Computed values

- SrYAuSe3 in P2_1/m, conduction electrons: r2SCAN with spin–orbit coupling (remark: The undoped crystal's own electrons and holes change the coefficient by 10 μV/K or more up to 10¹⁸ per cm³ at 600 K and up to 10¹⁹ at 900 K, and the second set's often at heavier doping and lower temperature too. Those values hang on the gap, and on giving electrons and holes the same relaxation time. r2SCAN usually makes a gap too narrow. HSE06 gives these bands a gap of 0.91 eV) highest power factor over relaxation time (300 K) 4.4 ×10¹⁰ W/(m K² s), highest power factor over relaxation time (600 K) 11 ×10¹⁰ W/(m K² s), highest power factor over relaxation time (900 K) 16 ×10¹⁰ W/(m K² s)
- BaSe2 in C2/c, holes: HSE06 with spin–orbit coupling highest power factor over relaxation time (600 K) 28 ×10¹⁰ W/(m K² s), highest power factor over relaxation time (900 K) 36 ×10¹⁰ W/(m K² s)